PBE predicts that tetragonal Br5 Cs3 Fe1 (No. 140) has a largest local moment of 3.31 μ_B, a volume magnetization μ_0M of 0.00 T and an energetic preference for ferromagnetism over the lowest-lying alternative ordering of -1 meV per magnetic atom.

PBEsol predicts that tetragonal ordered Mg0.5Hg0.5S (No. 115) (remark: doubtful) has an average high-frequency dielectric constant of 6.444, a mean linear expansion coefficient α at room temperature of 2.221 ppm/°C and a mean long-wavelength refractive index of 2.538.

r2SCAN+rVV10 gives trigonal H6 Ir1 Li2 Tl1 (No. 162) a density of 5.22 g/cm³ and an E_coh of 3.00 eV/atom.

r2SCAN predicts that cubic Os2 Si1 (No. 225) has a density of 15.26 g/cm³, a formation energy ΔE_cp relative to the most competing phases of 467 meV atom⁻¹, an E_coh of 6.75 eV/atom and a density of states at the Fermi energy of 1.08 per eV per atom.